DFT-PBEsol run on In2GaAl3Sb6 (#115) finished: bulk modulus = 50 GPa
PBEsol+DMFT at 600 K run on Hf3TiN4 (R-3m) finished: magnetic-ion share of the DMFT DOS at the gap edge where that share is smaller (0 if gapless or if a wide band sets the gap) = 0.00 %
hybrid DFT (HSE06) run on Ba3MoO6 (R-3) finished: wavenumber of the lowest-lying optical phonon at the Brillouin zone centre (negative if imaginary) = 60.88 cm⁻¹
DFT (r2SCAN) run on CrTi3(PO4)6 (#146) finished: 11 component of the elastic stiffness tensor in Voigt notation = 130 GPa, 12 component of the elastic stiffness tensor in Voigt notation = 7.7 GPa, 13 component of the elastic stiffness tensor in Voigt notation = 40.1 GPa, 33 component of the elastic stiffness tensor in Voigt notation = 69.0 GPa, 44 component of the elastic stiffness tensor in Voigt notation = 40.5 GPa, 14 component of the elastic stiffness tensor in Voigt notation = -7.2 GPa
r²SCAN+rVV10 run on Pa-3 PtAs2(100) on Fd-3m ZnFe2O4(100) finished: work per unit area to separate the interface into two free surfaces = 1.80 J/m², closest atomic contact across the interface = 1.80 angstrom, interface dipole potential step ΔV = -1.60 eV
r²SCAN+rVV10 run on Ba2CdPuS5 (Cmc21) finished: energy above hull (E_hull) = 3 meV per atom, energy of cohesion = 4.67 eV atom⁻¹, ρ = 5.50 g/cm3, DFT+SOC formation energy = -1.916 eV atom⁻¹
DFT (r2SCAN) run on Ni2AgGa2 (#127) finished: g(EF) = 0.44 per eV per atom
r²SCAN+U run on double perovskite Ca2CrTaO6 finished: bulk modulus = 185 GPa